Computed values

r²SCAN gives TiTa2N2 [R-3m, no. 166] a unit cell volume (hexagonal axes, Z = 3) of 177.0 Å³. PET-MAD-S 1.6 (machine-learned potential) gives KGaF4 [I-4m2, no. 119] a unit cell volume of 188.4 Å³ and a number of atoms in the cell of 12. r²SCAN gives SiGe [I-4m2, no. 119] a unit cell volume of 67.72 Å³ and a number of atoms in the cell of 4. r²SCAN predicts that MgPb2Sn2S5 [Imm2] has a volume of the conventional unit cell of 484.1 Å³, a number of formula units Z of 2 and a volume per atom of 24.21 Å³. r²SCAN predicts that VP2O7 [P2_12_12_1, no. 19] has a unit-cell volume of 521.6 Å³ and a number of atoms in the cell of 40. r²SCAN predicts that YIrB [P2_1/c, no. 14] has a conventional cell volume of 200.8 Å³ and a number of atoms in the cell of 12. r²SCAN gives Ru4B [P-6m2] a unit cell volume (Z = 8) of 486.0 Å³. DFT-LDA predicts that ScBN2 [R3m] has a conventional cell volume (hexagonal axes, Z = 3) of 114.6 Å³. HSE gives LiLa2O3H [Immm, no. 71] a volume of the conventional unit cell of 171.9 Å³ and a number of formula units Z of 2. r²SCAN predicts that LaYIr4P4 [P4mm, no. 99] has a unit cell volume of 165.3 Å³ and a number of formula units Z of 1. OFR2 predicts that NaSmP2S6 [P2_1/c, no. 14] has a unit-cell volume of 863.6 Å³ and a number of formula units Z of 4. r2SCAN+rVV10 gives Sc3MgPtP5 [P3m1] a volume of the conventional unit cell of 181.7 Å³ and a number of atoms in the cell of 10.